## Nd2O2Te (space group I4/mmm)
r2SCAN + spin-orbit coupling results
intrinsic conductivity per unit relaxation time (σ/τ) at T = 900 K: 0.00022 ×10¹⁸ per Ω m s

## Ag5AsSe4 (space group P1)
r2SCAN + spin-orbit coupling results
remark: The undoped crystal's own electrons and holes change the coefficient by 10 μV/K or more up to 10¹⁸ per cm³ at 900 K, and the second set's often at heavier doping and lower temperature too. Those values hang on the gap, and on giving electrons and holes the same relaxation time. r2SCAN usually makes a gap too narrow. HSE06 gives these bands a gap of 1.52 eV
ratio of electrical conductivity to relaxation time along the highest-conductivity axis at 600 K without doping: 0.00034 ×10¹⁸ per Ω m s
ratio of electrical conductivity to relaxation time along the highest-conductivity axis at 900 K without doping: 0.019 ×10¹⁸ per Ω m s
second-largest principal value of intrinsic σ/τ at 600 K: 0.00021 ×10¹⁸ per Ω m s
second-largest principal value of intrinsic σ/τ at 900 K: 0.012 ×10¹⁸ per Ω m s
undoped σ/τ along the least conducting axis at 600 K: 0.00016 ×10¹⁸ per Ω m s
undoped σ/τ along the least conducting axis at 900 K: 0.0096 ×10¹⁸ per Ω m s